GGA-PBE gives PrB6 [Pm-3m] a unit cell volume (7 atoms) of 71.19 Å³. PET-OMAD-S (machine-learned potential) predicts that Ti$_2$NbSb [Ama2, orthorhombic] has a cell volume V (Z = 4) of 277.2 Å³. r²SCAN gives Sr$_4$Ni [Pm$\bar{3}$m, cubic] a unit-cell volume (Z = 1) of 217.7 Å³. r²SCAN predicts that CsNa$_2$Li$_3$Bi$_2$ [P3m1, trigonal] has a conventional cell volume (8 atoms) of 262.2 Å³. GGA-PBE predicts that B2 PdAl [Pm-3m] has a unit cell volume of 29.19 Å³ and a number of formula units Z of 1. r²SCAN gives tetragonal NaTaO$_3$ a cell volume of 118.8 Å³ and a number of formula units Z of 2. GGA-PBEsol predicts that MgGa$_2$SnN$_4$ [Pm, monoclinic] has a unit-cell volume (Z = 1) of 101.0 Å³. GGA-PBE predicts that SnGe2Te3 [P3m1] has a volume of the unit cell (Z = 1) of 179.2 Å³ and a volume per atom of 29.86 Å³.